Computed values

* CsK2AsO4 in I-42m: HSE06 unit cell volume 330.0 Å³, number of formula units Z 2
* orthorhombic HfNbW2C4 (hafnium niobium tungsten carbide) in No. 25: PET-OMAD-S (machine-learned potential) unit cell volume (8 atoms) 86.95 Å³, volume per atom 10.87 Å³
* BaPb2O3 in C2/c: PBEsol unit cell volume (24 atoms) 506.7 Å³
* triclinic K2Mg3Te4 (potassium magnesium telluride) in No. 1: r²SCAN+rVV10 unit cell volume 617.2 Å³, number of atoms in the cell 18
* trigonal Rb3Ag(SeO4)2 in No. 164: r2SCAN unit cell volume 244.9 Å³, number of formula units Z 1, volume per atom 17.49 Å³
* rhombohedral CaSc2TiO6 (calcium scandium titanium oxide) in No. 148: SevenNet-0 (machine-learned potential) unit cell volume (hexagonal axes) 403.1 Å³, number of formula units Z 3
* tetragonal SiSe2 (silicon diselenide) in No. 122: LDA unit cell volume (Z = 4) 290.5 Å³
* monoclinic Na-Zn-Ga compound Na6ZnGa2 in No. 12: PBEsol unit cell volume (Z = 2) 469.9 Å³, volume per atom 26.10 Å³